DFT results

RbBaHfTaO6 in F-43m; r2SCAN; magnetic moment 0.00 μB per formula unit
C5 Ni3 Y4 in C2/m, monoclinic; r2SCAN; magnetic moment 0.00 μB per formula unit
Ba3 Fe2 O9 Pb1 in P-3m1, trigonal; r2SCAN; magnetic moment 8.00 μB per formula unit
TlPb6S7 in R-3; r2SCAN; magnetic moment 0.00 μB per formula unit
Co6 Sc4 Ta1 Zr1 in I4/mmm, tetragonal; HSE06 (remark: another spin order may be lower); magnetic moment 3.35 μB per formula unit
HfBe2 in P63/mmc; r²SCAN+rVV10; magnetic moment 0.00 μB per formula unit
La2 Sc1 Sn2 in P4/mbm, tetragonal; r2SCAN; magnetic moment 0.57 μB per formula unit
Rb2 Si1 Te5 in I4/mcm, tetragonal; r²SCAN+rVV10; magnetic moment 0.00 μB per formula unit